DFT results

When FePS in Pmn21 is calculated with r2SCAN meta-GGA, the vibrational entropy (50 K) is 0.9 J/(mol K), the vibrational entropy (100 K) is 7.8 J/(mol K), the vibrational entropy (200 K) is 31.8 J/(mol K), the vibrational entropy (298 K) is 54.0 J/(mol K), the vibrational entropy (600 K) is 101.1 J/(mol K) and the vibrational entropy (1000 K) is 138.0 J/(mol K).
We ran r2SCAN meta-GGA on CuMnIn4S8 in R3m and found that its vibrational entropy (50 K) is 49 J/(mol K), its vibrational entropy (100 K) is 148 J/(mol K), its vibrational entropy (200 K) is 322 J/(mol K), its vibrational entropy (298 K) is 445 J/(mol K), its vibrational entropy (600 K) is 679 J/(mol K) and its vibrational entropy (1000 K) is 855 J/(mol K).
When erbium(III) selenite (Er2(SeO3)3) in P-1 is calculated with r2SCAN meta-GGA, the vibrational entropy (50 K) is 32 J/(mol K), the vibrational entropy (100 K) is 99 J/(mol K), the vibrational entropy (200 K) is 224 J/(mol K), the vibrational entropy (298 K) is 322 J/(mol K), the vibrational entropy (600 K) is 531 J/(mol K) and the vibrational entropy (1000 K) is 700 J/(mol K).
We ran r2SCAN meta-GGA on M-type lutetium orthotantalate (LuTaO4) and found that its vibrational entropy (50 K) is 9.0 J/(mol K), its vibrational entropy (100 K) is 33.0 J/(mol K), its vibrational entropy (200 K) is 81.6 J/(mol K), its vibrational entropy (298 K) is 122.4 J/(mol K), its vibrational entropy (600 K) is 211.2 J/(mol K) and its vibrational entropy (1000 K) is 283.8 J/(mol K).
When FrNbV2O8 in P-3m1 is calculated with r²SCAN+U, the vibrational entropy (50 K) is 48 J/(mol K), the vibrational entropy (100 K) is 108 J/(mol K), the vibrational entropy (200 K) is 214 J/(mol K), the vibrational entropy (298 K) is 298 J/(mol K), the vibrational entropy (600 K) is 474 J/(mol K) and the vibrational entropy (1000 K) is 618 J/(mol K).
When AgIn5O8 in F-43m is calculated with r2SCAN meta-GGA, the vibrational entropy (50 K) is 36 J/(mol K), the vibrational entropy (100 K) is 101 J/(mol K), the vibrational entropy (200 K) is 227 J/(mol K), the vibrational entropy (298 K) is 330 J/(mol K), the vibrational entropy (600 K) is 549 J/(mol K) and the vibrational entropy (1000 K) is 721 J/(mol K).
When V4Co5Sb5 in I-4 is calculated with r2SCAN meta-GGA, the vibrational entropy (50 K) is 25 J/(mol K), the vibrational entropy (100 K) is 104 J/(mol K), the vibrational entropy (200 K) is 266 J/(mol K), the vibrational entropy (298 K) is 388 J/(mol K), the vibrational entropy (600 K) is 619 J/(mol K) and the vibrational entropy (1000 K) is 795 J/(mol K).
When SrFe2(SO3)4 in P2/m is calculated with r²SCAN+U, the vibrational entropy (50 K) is 27 J/(mol K), the vibrational entropy (100 K) is 97 J/(mol K), the vibrational entropy (200 K) is 241 J/(mol K), the vibrational entropy (298 K) is 361 J/(mol K), the vibrational entropy (600 K) is 629 J/(mol K) and the vibrational entropy (1000 K) is 855 J/(mol K).
When olivine-type NaTmGeO4 is calculated with r2SCAN meta-GGA, the vibrational entropy (50 K) is 9.8 J/(mol K), the vibrational entropy (100 K) is 37.8 J/(mol K), the vibrational entropy (200 K) is 97.3 J/(mol K), the vibrational entropy (298 K) is 146.3 J/(mol K), the vibrational entropy (600 K) is 251.3 J/(mol K) and the vibrational entropy (1000 K) is 336.0 J/(mol K).
When CdSnAsP in Cc is calculated with r²SCAN+rVV10, the vibrational entropy (50 K) is 23.6 J/(mol K), the vibrational entropy (100 K) is 56.8 J/(mol K), the vibrational entropy (200 K) is 108.8 J/(mol K), the vibrational entropy (298 K) is 144.4 J/(mol K), the vibrational entropy (600 K) is 211.6 J/(mol K) and the vibrational entropy (1000 K) is 261.6 J/(mol K).
We ran r²SCAN+U on CrP4O12 in P-1 and found that its vibrational entropy (50 K) is 19 J/(mol K), its vibrational entropy (100 K) is 60 J/(mol K), its vibrational entropy (200 K) is 158 J/(mol K), its vibrational entropy (298 K) is 248 J/(mol K), its vibrational entropy (600 K) is 466 J/(mol K) and its vibrational entropy (1000 K) is 660 J/(mol K).
We ran r²SCAN+U on NiCo2F6 in P42/mnm and found that its vibrational entropy (50 K) is 10.8 J/(mol K), its vibrational entropy (100 K) is 49.5 J/(mol K), its vibrational entropy (200 K) is 135.0 J/(mol K), its vibrational entropy (298 K) is 205.2 J/(mol K), its vibrational entropy (600 K) is 349.2 J/(mol K) and its vibrational entropy (1000 K) is 460.8 J/(mol K).